Computed values

rhombohedral Ca3Ta3NbN8 (R-3m); DFT (r2SCAN); plasma frequency 3.69 eV; rms Fermi velocity 5.58 ×10⁵ m/s; resistivity times mean free path 20.7 ×10⁻¹⁶ Ω m²; lowest plasma frequency 3.02 eV; highest plasma frequency 3.99 eV; resistivity times mean free path along best axis 18.3 ×10⁻¹⁶ Ω m²
monoclinic K2Ge3Te5 (C2/m); r2SCAN+rVV10 shifted to the HSE06 gap; refractive index at 589 nm (at 12° from c) 2.26; refractive index at 589 nm (at 43° from a) 3.18; refractive index at 589 nm (along b) 3.43
tetragonal Sr2Pd3Sn4Ge (P-4m2); DFT (r2SCAN); interband ε2 (0.5 eV) 74; interband ε2 (0.75 eV) 47; interband ε2 (1 eV) 40; interband ε2 (1.25 eV) 31; interband ε2 (1.5 eV) 20; interband ε2 (2 eV) 11
Y6Al2CO (Fm-3m); DFT (r2SCAN); states at the Fermi level 0.41 per eV per atom
filled skutterudite EuOs4Sb12; r2SCAN+D4; net magnetic moment 0.34 μB per atom [observed: saturation moment per atom 0.353 μB (filled skutterudite, single crystal, printed per Eu)]
monoclinic Zn2Ge2As3P (C2); DFT (r2SCAN); net magnetic moment 0.00 μB per atom
orthorhombic bismuth indate (BiInO3) (Pnma), n-type carriers; r2SCAN + SOC; highest power factor over relaxation time (with a coefficient of at least 100 microvolt per K, 300 K) 10 ×10¹⁰ W/(m K² s)
rhombohedral Cs3Pm3NpS8 (R-3m); r2SCAN+rVV10; mean Bader basin volume (Cs) 37.1 Å³; mean Bader basin volume (Pm) 18.7 Å³; mean Bader basin volume (Np) 19.3 Å³; mean Bader basin volume (S) 33.9 Å³
orthorhombic Ni6CuZn5 (Immm); DFT (r2SCAN); reflectance (450 nm) 46 %; reflectance (550 nm) 57 %; reflectance (633 nm) 63 %; reflectance (650 nm) 63 %
SrCdMn2Cl8 (P2/m); r2SCAN+U+rVV10; distance to the next valence band of its spin 0.08 eV
rhombohedral CdAlSbSe (R3m); DFT-PBEsol; hole mass (harmonic mean over directions) 0.153 m_e
trigonal LaHfSbO6 (P-31c); DFT (r2SCAN); highest phonon frequency 683 cm-1; highest longitudinal phonon frequency at gamma 683 cm-1; mean phonon frequency 347 cm-1; Debye temperature of the mean phonon frequency 665 K; widest phonon gap 58 cm-1; zero point energy 64.5 meV/atom
tetragonal Zn(NH2)F (I4mm); DFT (r2SCAN) (remark: without LO-TO splitting); highest zone-center phonon frequency 3548 cm⁻¹
alpha-gallium(III) nitride, Sn–vacancy defect pair (Sn_Ga–V_N); hybrid DFT (HSE06) (remark: shallow levels aren't counted); highest stable charge 2 e; lowest stable charge 0 e
chalcopyrite magnesium germanium phosphide; hybrid DFT (HSE06); computed least direct gap 2.11 eV; density 2.99 g/cm³; energy above competing phases 3 meV/atom [observed: MgGeP2 (sphalerite, F-43m): band gap 2.0 eV, density 2.92 g/cm³ (298 K, X-ray)]
tetragonal Au2CoSn (P4/mmm); HSEsol (remark: doubtful: the run may have ended in a false, metastable or unconverged electronic or spin state); density of states within about 0.2 eV of the Fermi level 0.405 states/eV per atom; spin polarisation near the Fermi level -48.24 %; largest spin moment on one atom 2.300 μB
VMnFeGe (F-43m); DFT (r2SCAN); states at the Fermi level per eV per atom of its element (V 3d) 0.12; states at the Fermi level per eV per atom of its element (Mn 3d) 0.068; states at the Fermi level per eV per atom of its element (Fe 3d) 0.069; states at the Fermi level per eV per atom of its element (Ge 4s) 0.00; states at the Fermi level per eV per atom of its element (Ge 4p) 0.003
orthorhombic Bi2SeS2 (Immm), (101) surface plane, top layer Bi, then S; r2SCAN+rVV10; surface energy 0.43 J/m²
monoclinic C6H18N2O6S2Zn (C2/c); r2SCAN+rVV10; bulk modulus 20 GPa
monoclinic thallium metaphosphate (TlPO3) (P21/c), p-type carriers; HSE06 + SOC; highest power factor over relaxation time (300 K) 17 ×10¹⁰ W/(m K² s); highest power factor over relaxation time (600 K) 27 ×10¹⁰ W/(m K² s); highest power factor over relaxation time (900 K) 30 ×10¹⁰ W/(m K² s)
orthorhombic MgZr6Al (Cmmm), P4/mmm order; DFT-PBEsol; volume 20.9 Å³ per atom
hexagonal Eu4OCl6 (P63mc); r2SCAN+rVV10 and HSE06 (remark: signs depend on the cell's orientation); piezoelectric stress coefficient (e15) 0.06 C/m²; piezoelectric stress coefficient (e31) 0.07 C/m²; piezoelectric stress coefficient (e33) -0.22 C/m²
orthorhombic Sr4HfTi3O12 (Cmmm); DFT (r2SCAN); mean Bader basin volume (Sr) 16.0 Å³; mean Bader basin volume (Hf) 9.3 Å³; mean Bader basin volume (Ti) 6.7 Å³; mean Bader basin volume (O) 13.0 Å³
vacancy-ordered double perovskite Cs2ZrCl6(110)/cubic GaSb(110) junction; r2SCAN+rVV10; work of separation 0.115 J/m²; shortest distance across 3.61 Å; interface dipole -0.0383 eV
tetragonal Ag5Cu3 (P4/mmm), -0.75% uniaxial strain along [110]; DFT-PBEsol; density of states within about 0.2 eV of the Fermi level 0.273 states/eV per atom; energy relative to the unstrained cell 0.165 meV/atom; uniaxial stress, positive in tension -0.652 GPa
tetragonal HfVGe (I4/mmm); DFT (r2SCAN); formation energy -0.70 eV per atom
orthorhombic In6As5Sb (Pmm2); PET-OMat-S+D3(BJ) (machine-learned potential); lowest optical phonon at the zone centre (negative if imaginary) 33.08 cm⁻¹; mean lattice thermal conductivity at 300 K 9.686 W/(m K); mean lattice thermal conductivity at 300 K with a single isotope of each element 9.704 W/(m K)
monoclinic CaAlTaO5 (C2/c); DFT-PBEsol; net magnetic moment 0.00 μB per atom
cubic Mg3NF3 (Pm-3m); r2SCAN + SOC; valence split off energy 0.012 eV; valence spin splitting 0.00 meV; valence spin splitting coefficient α 0.00 eV Å; conduction spin splitting 0.00 meV; conduction spin splitting coefficient α 0.00 eV Å
monoclinic Sc2Mn5 (C2); DFT (r2SCAN); density 5.24 g/cm³; energy above competing phases 37 meV/atom; cohesive energy 3.54 eV/atom; states at Fermi level 0.80 per eV per atom
triclinic Mn3Fe2Cr(PO4)6 (P1); r2SCAN+U; mean Bader charge (Mn) 2.03 e; mean Bader charge (Fe) 1.80 e; mean Bader charge (Cr) 2.01 e; mean Bader charge (P) 3.90 e; mean Bader charge (O) -1.46 e
tetragonal Ti2Mn2Pd2AlGe (P-4m2); hybrid DFT (HSE06); volume 13.6 Å³ per atom